{"compound": "Ca6ZnAl", "space_group": "I4/mmm", "method": "r²SCAN", "cell volume V (Z = 2) [Å³]": 541.8, "volume per atom [Å³]": 33.86}
{"compound": "PbCl2-type barium bromide", "method": "PBE", "cell volume V [Å³]": 425.7, "number of atoms in the cell": 12}
{"compound": "BaPtGa", "space_group": "P213", "method": "r2SCAN+rVV10", "cell volume V (12 atoms) [Å³]": 319.0}
{"compound": "CoCu4Ag4", "space_group": "I4/mmm", "method": "PBEsol", "remark": "not the ground state", "cell volume V [Å³]": 246.9, "number of formula units Z": 2}
{"compound": "Rb2AuCuTe2", "space_group": "C2/m", "method": "rev-vdW-DF2", "cell volume V (12 atoms) [Å³]": 462.2, "volume per atom [Å³]": 38.52}
{"compound": "Ag2IBr", "space_group": "P4/nmm", "method": "PET-OMat-S (machine-learned potential)", "cell volume V [Å³]": 216.9, "number of formula units Z": 2}
{"compound": "Y3WN5", "space_group": "Pnma", "method": "r²SCAN", "cell volume V (Z = 8) [Å³]": 1106, "volume per atom [Å³]": 15.36}
{"compound": "CdSn2Se2Te", "space_group": "I4/mmm", "method": "OFR2", "cell volume V [Å³]": 319.7, "number of atoms in the cell": 12}
{"compound": "VAu3", "space_group": "P63/mmc", "method": "HSE06", "remark": "not the ground state", "cell volume V [Å³]": 138.5, "number of atoms in the cell": 8}
{"compound": "Sc2PSe", "space_group": "Pmmn", "method": "HSE06", "cell volume V [Å³]": 155.3, "number of formula units Z": 2, "volume per atom [Å³]": 19.42}
{"compound": "Al2Ti2O7", "space_group": "C2/c", "method": "r²SCAN", "cell volume V (44 atoms) [Å³]": 519.1, "volume per atom [Å³]": 11.80}
{"compound": "Co3Ge", "space_group": "Pm-3m", "method": "r²SCAN", "cell volume V (4 atoms) [Å³]": 46.44}
{"compound": "CaMgC3", "space_group": "Pmn21", "method": "PBEsol", "cell volume V [Å³]": 143.6, "number of atoms in the cell": 10}
{"compound": "CdMg3Se4", "space_group": "Pmm2", "method": "SG4", "cell volume V [Å³]": 212.5, "number of formula units Z": 1}
{"compound": "ordered In0.5Ga1.5NAs", "space_group": "P3m1", "method": "r²SCAN", "cell volume V [Å³]": 142.0, "number of atoms in the cell": 8}
{"compound": "MnIr3Al2", "space_group": "P4/mmm", "method": "PBEsol", "remark": "not the ground state", "cell volume V [Å³]": 80.86, "number of formula units Z": 1}
{"compound": "Li2Ti4O9", "space_group": "P21/m", "method": "HSE06", "cell volume V [Å³]": 339.6, "number of atoms in the cell": 30}
{"compound": "Ag5H2F12", "space_group": "P21/c", "method": "r²SCAN", "cell volume V (Z = 2) [Å³]": 483.0}
{"compound": "Rb2InBiCl6", "space_group": "R3", "method": "r²SCAN", "cell volume V (hexagonal axes) [Å³]": 1057, "number of atoms in the cell": 30}
{"compound": "SiSn", "space_group": "F-43m", "method": "LAK", "cell volume V [Å³]": 227.0, "number of formula units Z": 4}
{"compound": "ordered GaTe0.5Se0.25S0.25", "space_group": "Pm", "method": "r2SCAN+D3(BJ)", "cell volume V (8 atoms) [Å³]": 214.5}
{"compound": "SnHfO3", "space_group": "R3m", "method": "PBEsol", "cell volume V (hexagonal axes, Z = 3) [Å³]": 213.1}
{"compound": "Co2GaAl2", "space_group": "P3m1", "method": "PBE", "cell volume V [Å³]": 68.27, "number of formula units Z": 1}
{"compound": "CaIn4I6", "space_group": "P4/mnc", "method": "HSEsol", "cell volume V [Å³]": 804.1, "number of formula units Z": 2}